Simulation summary

| crystal | symmetry | case | functional | remark | result | lab value |
|---|---|---|---|---|---|---|
| Hf3GeAs2 | Immm | - | DFT-r2SCAN | - | ε2^inter(3 eV) 15; ε2^inter(5 eV) 12 | - |
| Sc6MgIr5 | Immm | - | DFT-r2SCAN | - | shortest Sc–Ir distance 2.77 angstrom; shortest Sc–Mg distance 2.85 angstrom | - |
| Ca4BiAsO | I4mm | - | DFT-r2SCAN | signs depend on the cell's orientation | r13 1.58 pm/V; r33 -0.40 pm/V; r51 0.39 pm/V | - |
| Ti2Te2S | P21/m | - | DFT-r2SCAN | - | Curie transition temperature 123 K; mean-field transition temperature TMF 223 K; energy width of the spin-wave spectrum 341 meV | - |
| TlIn2CrCl6 | P21/c | - | r2SCAN+U+rVV10 | - | formation enthalpy -1.18 eV/atom | - |
| rutile-type zinc fluoride | - | - | r2SCAN+rVV10 | - | formation enthalpy -2.62 eV/atom | formation enthalpy -764.4 kJ/mol (298 K, fluorine bomb calorimetry) |
| Te4O9 | R-3 | tungsten-on-tellurium substitution (6-fold site), substitution level 1/8 | DD-r2SCANH | - | computed widest gap in the density of states around EF 3.956 eV; computed HOMO-LUMO gap 3.956 eV | - |
| ordered Hg0.5Zn0.5Te | Pmn21 | 300 K | r2SCAN+rVV10 | - | wavenumber below which modes carry 50% of the heat in a polycrystal with 100 nm grains 41 cm⁻¹; wavenumber below which modes carry 90% of the heat in a polycrystal with 100 nm grains 84 cm⁻¹ | - |
| Gd3Ir | Pnma | - | DFT-r2SCAN | - | ρ × λ (worst axis) 41.4 ×10⁻¹⁶ Ω m²; transport spin polarisation -2 % | - |
| MgMoRu2 | P4/mmm | - | DFT-r2SCAN | - | incompressibility 183 GPa | - |
| LiAg2Ge | Fm-3m | - | DFT-r2SCAN | - | real part of the dielectric function at 633 nm -2.7; imaginary relative permittivity (2nk) at 633 nm 3.0 | - |
| Ti4PtLi | P4/mmm | - | DFT-PBEsol | - | formation enthalpy -0.24 eV/atom | - |